Within r2SCAN, monoclinic molybdenum niobium tungsten carbide (MoNbW2C2) (space group Pm) is found to have an electron-phonon coupling strength λ of 0.418 and an electron mean free path λ (300 K) of 7.471 nm. Within PBEsol, orthorhombic Ti-Ga compound Ti2Ga (space group Immm) is found to have an electron-phonon coupling strength λ of 0.218 and an electron mean free path λ (300 K) of 6.846 nm. monoclinic hafnium niobium vanadium nitride (HfNbVN3) (space group Cm) was studied in r2SCAN, where its electron-phonon coupling strength λ equals 0.419 and its electron mean free path λ (300 K) equals 3.135 nm.